{"compound": "Ti2MoSn", "space_group": "P4/mmm", "method": "r²SCAN", "R(450 nm) [%]": 57, "R(550 nm) [%]": 55, "R(633 nm) [%]": 57, "R(650 nm) [%]": 57}
{"compound": "W8Mo intermetallic", "space_group": "I4/mmm, tetragonal", "method": "r²SCAN", "R(450 nm) [%]": 52, "R(550 nm) [%]": 56, "R(633 nm) [%]": 55, "R(650 nm) [%]": 55}
{"compound": "ordered Ba0.5Sr0.5Cu2", "space_group": "Immm, orthorhombic", "method": "r²SCAN", "R(450 nm) [%]": 48, "R(550 nm) [%]": 50, "R(633 nm) [%]": 52, "R(650 nm) [%]": 52}
{"compound": "ZrTaMoIr intermetallic", "space_group": "F-43m, cubic", "method": "r²SCAN", "R(450 nm) [%]": 62, "R(550 nm) [%]": 55, "R(633 nm) [%]": 56, "R(650 nm) [%]": 56}
{"compound": "SrHfPt2 intermetallic", "space_group": "P4/mmm, tetragonal", "method": "r²SCAN", "R(450 nm) [%]": 38, "R(550 nm) [%]": 52, "R(633 nm) [%]": 56, "R(650 nm) [%]": 56}
{"compound": "manganese nickel silicide MnNi9Si2", "space_group": "P4/mmm, tetragonal", "method": "r²SCAN", "R(450 nm) [%]": 60, "R(550 nm) [%]": 63, "R(633 nm) [%]": 66, "R(650 nm) [%]": 66}
{"compound": "beta-zirconium monosilicide", "method": "r²SCAN", "R(450 nm) [%]": 45, "R(550 nm) [%]": 46, "R(633 nm) [%]": 50, "R(650 nm) [%]": 51}
{"compound": "NbPt9Al2 intermetallic", "space_group": "P4/mmm, tetragonal", "method": "r²SCAN", "R(450 nm) [%]": 62, "R(550 nm) [%]": 62, "R(633 nm) [%]": 60, "R(650 nm) [%]": 59}